DFT results

PdBi (P63/mmc) / DFT-r2SCAN / calculated band-gap energy: 0.00 eV; vs observed: PdBi (orthorhombic, Cmc21): band gap 0 eV (a metal, no gap)
Eu(OH)F (C2/m) / DFT-HSE06 / calculated band-gap energy: 1.84 eV